First-principles data

1. GaCo₃Y₄ [Pmm2]: r²SCAN shear modulus 21.3 GPa, Young's modulus 57.4 GPa, Poisson ratio 0.35, density 5.77 g/cm³, hydrostatic bulk modulus 61.2 GPa, universal anisotropy index 1.3
2. m-ZrLi₂O₃: r²SCAN shear modulus 59 GPa, Young's modulus 150 GPa